Computed values

* tetragonal Cu2S: DFT-HSE06 unit cell volume (Z = 4) 181.2 Å³
* orthorhombic Sn3FeTi5 (Pbcm): DFT-r2SCAN volume of the conventional unit cell (Z = 4) 643.3 Å³, volume per atom 17.87 Å³
* tetragonal BaCsClBr2 (P4/mmm): DFT (LDA) cell volume (5 atoms) 216.0 Å³, volume per atom 43.20 Å³
* LiYbCd (P-6m2): DFT-PBEsol conventional cell volume 216.7 Å³, number of atoms in the cell 9, volume per atom 24.08 Å³